Calculated properties

When Ag2CoF6 (P42/mnm) is calculated with HSE06, the computed bandgap E_g for a single spin orientation is 3.03 eV. We ran HSE06 on Ba3LaIr2O9 (P63/mmc) and found that its computed bandgap E_g for a single spin orientation is 1.49 eV.